With r2SCAN, we obtain for Yb2FeP2 in P6_3/mmc, hexagonal a net magnetic moment of 0.00 μB/formula unit.
With r2SCAN, we obtain for Y4ZnGa3 in Pmm2 a net magnetic moment of 0.83 μB per formula unit.
Calculations on CuSF in P-1 with r2SCAN yield a net moment of 0.00 μB/formula unit.
Calculations on CoPt2Ni in P3m1, trigonal with LAK (remark: another spin order may be lower) yield a magnetic moment of 3.56 μB per formula unit.
Calculations on Cs2NaScAs2 in Ibam, orthorhombic with PBE yield a net moment per formula unit of 0.00 μB.
Calculations on RuBe3 in P6_3/mmc, hexagonal with r2SCAN yield a total spin moment of 0.00 μB/formula unit.
Calculations on SrMnN2 in P2_1/c, monoclinic with r2SCAN yield a net magnetic moment of 0.00 μB per formula unit.
With r2SCAN, we obtain for KSnGeH in P3m1, trigonal a magnetic moment of 0.00 μB/formula unit.
With r2SCAN, we obtain for Co2Pt in I41/amd a total magnetic moment of 4.26 μB per formula unit.
With r2SCAN, we obtain for UTc2Si2 in I4/mmm a net magnetic moment of 2.20 μB per formula unit.
Calculations on LiBCO4 in I-4, tetragonal with r2SCAN yield a total spin moment of 0.00 μB per formula unit.
With r2SCAN+rVV10, we obtain for zinc-blende beryllium polonide a net moment per formula unit of 0.00 μB.
With r2SCAN, we obtain for CaIr3B2 in P6/mmm, hexagonal a total spin moment of 0.00 μB per formula unit.
With HSE06, we obtain for CuGaSnS4 in I-4, tetragonal a total spin moment per formula unit of 0.00 μB.
With optB86b-vdW, we obtain for Al2Ge in P-3m1, trigonal a net magnetic moment of 0.00 μB per formula unit.
Calculations on Li2MnCl4 in Imma, orthorhombic with r2SCAN+U yield a magnetic moment of 0.00 μB per formula unit.